r2SCAN with independent particles and HSE06's gap, where absorption reaches 1 per μm run on Sn2Cs3Br9 (space group P3m1), gap: HSE06, wavelength: 589, thickness: 50 (remark: by direct transitions alone, 0.15 eV above the indirect gap) finished: E(α = 1 μm⁻¹) = 1.60 eV
r2SCAN with independent particles and HSE06's gap, where absorption reaches 1 per μm run on antifluorite K2O (remark: by direct transitions alone, 0.51 eV above the indirect gap) finished: E(α = 1 μm⁻¹) = 3.66 eV
r2SCAN with independent particles and HSE06's gap, where absorption reaches 1 per μm run on Sn3O4 (space group Aea2) (remark: 0.82 eV above the gap) finished: E(α = 1 μm⁻¹) = 3.15 eV
r2SCAN with independent particles and HSE06's gap, where absorption reaches 1 per μm run on CsMoAsO6 (space group Pnma) finished: E(α = 1 μm⁻¹) = 3.52 eV
r2SCAN with independent particles and HSE06's gap, where absorption reaches 1 per μm run on NH4In2I3 (space group P3m1), gap: HSE06, wavelength: 1064, thickness: 500 finished: E(α = 1 μm⁻¹) = 2.75 eV
r2SCAN with independent particles and HSE06's gap, where absorption reaches 1 per μm run on TlSbSe2 (space group R3m), gap: HSE06, wavelength: 589, thickness: 500 finished: E(α = 1 μm⁻¹) = 0.68 eV
r2SCAN with independent particles and vdW-DF-cx's gap, where absorption reaches 1 per μm run on Ga3InSeS3 (space group P3m1), gap: own, wavelength: 589, thickness: 500 finished: E(α = 1 μm⁻¹) = 1.50 eV